Computed values

| crystal | space group | method | E_above_hull [meV atom⁻¹] | E_coh [eV per atom] | density of states at the Fermi level [per eV per atom] | band-structure Sommerfeld coefficient γ_band [mJ/(mol K²)] | crystallographic density D_x [g/cm3] |
|---|---|---|---|---|---|---|---|
| orthorhombic Lu3Cu3Ga8 | Immm, no. 71 | DFT-r2SCAN | 1 | 3.86 | 0.29 | 9.5 | 9.07 |
| rhombohedral Rb3Ce3GeS8 | R-3m, no. 166 | r2SCAN+rVV10 | 114 | 4.66 | 0.92 | 32.5 | 3.78 |
| hexagonal VNiGe | P6_3/mmc, no. 194 | DFT-r2SCAN | 36 | 4.76 | 0.77 | 5.49 | 7.85 |
| monoclinic ScCoAs | P2_1/m, no. 11 | DFT-r2SCAN | 153 | 4.78 | 0.43 | 3.03 | 6.57 |